CdCu16S32Si8Zn7 in #8 | r²SCANh | heat of formation -0.72 eV atom⁻¹
Sr2VSbO6 in Pna21 | HSE06 hybrid DFT | calculated band gap 3.78 eV
Al12La4Ni in #229 | r2SCAN meta-GGA | unscreened Drude plasma energy 3.01 eV | lowest plasmon energy ħω_pl 14.00 eV | localized surface plasmon resonance quality factor −ε1/ε2 at 633 nm 0.09 | solar energy absorption of an opaque layer 37 % | visible light transmission (VLT) through a 10 nm film 16 % | absorptive part ε2 of the interband dielectric function averaged from 800 to 2500 nm 45
Sr2LaYSe4 in P2/m | r²SCAN+rVV10 | real part of the relative permittivity at 633 nm 1.2 | ε2 at 633 nm 2.0
F2MgMnO8P2V in #1 | r²SCAN+U shifted to the HSE06 gap | calculated onset–gap separation (E_onset − E_gap) 0.01 eV | E_onset (direct absorption, α = 10/μm) 1.80 eV | η_max of an ideal 0.5 μm thick solar cell (direct transitions only) 23.0 %
(111)-oriented InO4W surface in #65, top layer O, then O and InW, from the bulk band edges | r²SCAN+U | surface electron affinity 3.63 eV
AlBN2 in #160, +3% (0001) biaxial strain | HSE06 hybrid DFT | calculated lowest direct band-gap energy E_dir 5.335 eV
Ba6F26Ni7 in #71 | r²SCAN+U | volume per atom 13.8 Å3/atom